Task: estimate the r²SCAN result for Ti5In4 (I4/mmm).
Answer: ρλ along the worst axis 84.8 ×10⁻¹⁶ Ω m²

Q: What does r²SCAN give for Al₃CuMg (P2₁/m)?
A: The ρλ along the worst axis is 15.1 ×10⁻¹⁶ Ω m².

Task: estimate the r²SCAN result for TiTa2Al2 (P4/mbm).
Answer: ρλ along the worst axis 32.0 ×10⁻¹⁶ Ω m²

Q: What does r²SCAN give for Ge₃Lu₅O (I4/mcm)?
A: The ρλ along the worst axis is 63.2 ×10⁻¹⁶ Ω m² and the current spin polarization is 43 %.

Q: What does r²SCAN give for GeN₂SiTi₄ (P-6m2)?
A: The ρλ along the worst axis is 26.4 ×10⁻¹⁶ Ω m².

Task: estimate the r²SCAN result for MoW (Imma).
Answer: ρλ along the worst axis 8.12 ×10⁻¹⁶ Ω m²

Q: What does r²SCAN give for Au₃CaMg₉ (C2/m)?
A: The ρλ along the worst axis is 16.7 ×10⁻¹⁶ Ω m².

Task: estimate the r²SCAN result for ScNiPtZn (I-4m2).
Answer: ρλ along the worst axis 28.4 ×10⁻¹⁶ Ω m²

Q: What does r²SCAN give for CuSe₂Zn (Cm)?
A: The ρλ along the worst axis is 29.9 ×10⁻¹⁶ Ω m².

Q: What does r²SCAN give for MgPd₄Sc₂Sn (R-3m)?
A: The ρλ along the worst axis is 22.6 ×10⁻¹⁶ Ω m².

Q: What does r²SCAN give for Ge₄La₂Pt₃Sc (P-4m2)?
A: The ρλ along the worst axis is 53.7 ×10⁻¹⁶ Ω m².

Task: estimate the r²SCAN result for Ga₆HfPt (R-3m).
Answer: ρλ along the worst axis 23.9 ×10⁻¹⁶ Ω m²